DFT results

Q: What does r²SCAN+SOC give for conduction-band electrons in Ag5BiSe4 in Immm (remark: The undoped crystal's own electrons and holes change the coefficient by 10 μV/K or more up to 10¹⁹ per cm³ at 300 K, up to 10²⁰ at 600 K and up to 10²⁰ at 900 K, and the second set's often at heavier doping and lower temperature too. Those values hang on the gap, and on giving electrons and holes the same relaxation time. r2SCAN usually makes a gap too narrow. HSE06 gives these bands a gap of 0.43 eV)?
A: The thermopower S with 1e+18 carriers/cm³ at 600 K is -9 μV K⁻¹, the thermopower S with 1e+19 carriers/cm³ at 600 K is -35 μV K⁻¹, the thermopower S with 1e+20 carriers/cm³ at 600 K is -136 μV K⁻¹ and the thermopower S with 1e+21 carriers/cm³ at 600 K is -70 μV K⁻¹.

Q: What does r²SCAN+rVV10 give for Eu3TaAs3O in Pnma?
A: The ⟨q_Bader⟩(Eu) is 1.45 e, the ⟨q_Bader⟩(Ta) is 1.66 e, the ⟨q_Bader⟩(As) is -1.57 e and the ⟨q_Bader⟩(O) is -1.32 e.

Q: What does r²SCAN and r²SCAN+rVV10 give for ordered W0.875Mo0.125Se2 in P-6m2 (remark: signs depend on the cell's orientation)?
A: The r22^el is -0.04 pm/V.

Task: estimate the r²SCAN+rVV10 result for titanium(IV) fluoride in C2/c.
Answer: K/G 1.60, longitudinal acoustic velocity 3.37 km/s, transverse wave speed c_T 1.97 km/s, mean sound velocity v_m 2.18 km/s, θ_D 278 K and minimum lattice contribution to the thermal conductivity 0.74 W m-1 K-1

Q: What does r²SCAN give for TiTa2Al2 in P4/mbm?
A: The interband part of Im ε(ω) at a photon energy of 3 eV is 14 and the interband part of Im ε(ω) at a photon energy of 5 eV is 9.1.

Task: estimate the r²SCAN result for orthorhombic AgCNS.
Answer: directionally averaged hole effective mass (harmonic mean) 0.905 mₑ

Task: estimate the r²SCAN+U result for TlMgPuCl6 in P-31c.
Answer: electric field gradient V_zz at Tl -2.54 ×10²¹ V/m², EFG asymmetry parameter η at the Tl site 0.23, electric field gradient V_zz at Mg -0.072 ×10²¹ V/m², EFG asymmetry parameter η at the Mg site 0.54, Mg NQCC (absolute value) 0.347 MHz and max. NQR freq. (Mg) 0.099 MHz

Q: What does r²SCAN give for ScZrInAl in P4mm?
A: The Zr NQCC (absolute value) is 13.6 MHz, the max. NQR freq. (Zr) is 4.08 MHz, the electric field gradient V_zz at In is -14.3 ×10²¹ V/m², the EFG asymmetry parameter η at the In site is 0.00, the In NQCC (absolute value) is 267 MHz and the max. NQR freq. (In) is 44.5 MHz.

Task: estimate the r²SCAN result for Mg2Ir3PtSn4 in P-4m2.
Answer: unscreened intraband plasma energy 3.80 eV, minimum principal-axis bare plasma energy ħω_p,min 3.17 eV, first (lowest) plasmon energy 14.98 eV, quasi-static Q_LSPR (−ε_1/ε_2) at 633 nm 0.04, solar-weighted absorptance of an optically thick sample 42 % and T_lum (film thickness 10 nm) 23 %

Q: What does r²SCAN+rVV10 with HSE06 band edges give for a film of rhombohedral Y2C(10-14) on rhombohedral ScBO3(10-14) (remark: this method failed a lab check: a barrier's change between two metals on one substrate)?
A: The electron injection barrier is 1.11 eV and the hole injection barrier is 5.21 eV.

Q: What does r²SCAN give for Mg3Pt4B3 in I-43d?
A: The calculated E_g^SOC is 0.00 eV.

Task: estimate the r²SCAN result for Au2SiSe3 in Cmc21.
Answer: effective mass of electrons 0.44 mₑ